DFT results

HSE predicts that CaUO2(SeO3)2 (P-1) has a computed energy gap of 3.70 eV.

diffusion Monte Carlo on cohesion (with LDA's fixed nodes) predicts that As1 Na1 Te2 (C2) has an E$_{coh}$ (DMC) of 2.59 eV per atom.